Q: What does r2SCAN+U give for the lanthanum copper iridium oxide La2CuIrO6 [P21/m]?
A: The modulus of the Cu atomic spin moment with SO coupling is 0.62 μ_B.

Task: estimate the r2SCAN+rVV10 result for In2NpF4 [P-1].
Answer: modulus of the Np atomic spin moment with SO coupling 3.12 μ_B